When Ti$_3$Mo$_3$Sb$_2$ (R32, #155) is calculated with PBEsol+DMFT, the Sommerfeld coefficient γ is 11.928 mJ/(mol K²).
When Co$_4$Ir$_3$ (P-1, #2) is calculated with r2SCAN, the E_above_hull is 78 meV atom⁻¹, the E$_{coh}$ per atom is 5.68 eV per atom, the density of states at the Fermi level is 0.93 per eV per atom, the unenhanced Sommerfeld coefficient γ is 15.26 mJ/(mol K²), the density is 15.17 g/cm3 and the formation enthalpy with spin-orbit coupling is 0.074 eV per atom.